Calculated properties

r²SCAN gives a (110)-oriented surface of Co$_3$FeGa$_4$ (space group #123) (outermost layer Co3FeGa4, subsurface Co3FeGa4) an E$_{surf}$ of 1.6 J m⁻².

HISS predicts that a (100)-oriented surface of GaNiV$_4$ (space group #65) (3.9 Å film) (remark: doubtful: it includes the strain energy of another functional's geometry) has an E$_{surf}$ of 2.5 J m⁻².

r²SCAN gives the (10-11) surface of Zr3TaGa2N2 (space group P3m1) an E$_{surf}$ of 1.6 J m⁻².

r²SCAN predicts that a (100)-oriented surface of C$_4$NbTi$_2$W (space group #119) has an E$_{surf}$ of 1.6 J m⁻².

r²SCAN gives a (010)-oriented surface of CoZr$_3$ (space group #63) an E$_{surf}$ of 1.5 J m⁻².

r²SCAN gives a (10$\bar{1}$1)-oriented surface of Co$_3$Si$_2$ (space group #164) (no spin) an E$_{surf}$ of 2.4 J m⁻².

AM05 gives the (100) surface of RbKSb2S4 (space group C2) (11.4 Å film) (remark: doubtful: it includes the strain energy of another functional's geometry) an E$_{surf}$ of 0.2 J m⁻².

HSE12s gives a (010)-oriented surface of BeS$_2$Zn (space group #31) (21.7 Å film) (remark: doubtful: it includes the strain energy of another functional's geometry) an E$_{surf}$ of 0.6 J m⁻².

GGA-PBEsol predicts that the (010) surface of TiAl5 (space group C2/m) (12.8 Å film) has an E$_{surf}$ of 1.0 J m⁻².

LDA gives a (110)-oriented surface of AgAu$_2$Nb (space group #123) (8.1 Å film) (remark: doubtful: it includes the strain energy of another functional's geometry) an E$_{surf}$ of 2.0 J m⁻².

r2SCAN+rVV10 gives a (0001)-oriented surface of AsSe (space group #164) (outermost layer Se, subsurface As, Se, As, Se and As) an E$_{surf}$ of 0.2 J m⁻².

r²SCAN gives a (011)-oriented surface of Ba$_2$Ge (space group #62) an E$_{surf}$ of 0.5 J m⁻².

GGA-PBEsol gives a (10$\bar{1}$0)-oriented surface of CrGeNb (space group #189) (no spin) an E$_{surf}$ of 2.6 J m⁻².

r²SCAN predicts that a (111)-oriented surface of cubic GeTe (remark: perhaps lowered by a distortion) has an E$_{surf}$ of 0.2 J m⁻².

r²SCAN gives a (110)-oriented surface of epsilon-FeSi (space group #198) an E$_{surf}$ of 2.1 J m⁻².

r2SCAN+rVV10 gives the (13-3) surface of Au2InTe3 (space group Cc) an E$_{surf}$ of 0.4 J m⁻².

r2SCAN+rVV10 predicts that a (111)-oriented surface of BrFTl (space group #127) has an E$_{surf}$ of 0.2 J m⁻².

r²SCAN predicts that a (421)-oriented surface of Co$_3$Se$_4$ (space group #15) has an E$_{surf}$ of 0.6 J m⁻².

r²SCAN predicts that the (001) surface of Mn4Ni2Cu2N (space group I4/mmm) has an E$_{surf}$ of 1.5 J m⁻².

r²SCAN predicts that a (51$\bar{1}$)-oriented surface of Cu$_5$Pd$_2$ (space group #15) has an E$_{surf}$ of 1.6 J m⁻².

r²SCAN predicts that the (110) surface of La5AlTe4 (space group I4/m) has an E$_{surf}$ of 0.6 J m⁻².

r2SCAN+rVV10 gives the (001) surface of BeTlBr3 (space group C2/m) (5.4 Å film) an E$_{surf}$ of 0.1 J m⁻².

r2SCAN+D4 predicts that a (010)-oriented surface of ordered Ta$_{0.5}$Nb$_{0.5}$S$_2$ (space group #6) has an E$_{surf}$ of 1.3 J m⁻².

r²SCAN predicts that a (102)-oriented surface of MoNb$_2$ (space group #139) has an E$_{surf}$ of 2.7 J m⁻².